Simulation summary

## Zn3Te2Se in Cc, #9, Va_Te defect, Wyck. 4a, frac. coords. 0.39 0.25 0.64
DD-RSH-CAM results
remark: further charges may be stable
(2+/0) transition level above the valence band: 1.14 eV
(2+/0) transition level below the conduction band: 1.58 eV